With PBEsol, we obtain for BaMgAu2Ga (I-4m2) a unit-cell volume (Z = 2) of 232.9 Å³ and a volume per atom of 23.29 Å³.